We ran SevenNet-0 (machine-learned potential) on rhombohedral Co1 Ru1 Si2 Ti2 [R3m] (remark: doubtful: it relaxed to a cell whose proportions differ from the given one's by over 8%) and found that its unit-cell volume (hexagonal axes) is 252.6 Å³ and its number of atoms in the cell is 18.
We ran HSE06 hybrid DFT on trigonal Al1 As2 Ga5 P4 [P3m1] and found that its conventional cell volume is 258.4 Å³ and its number of formula units Z is 1.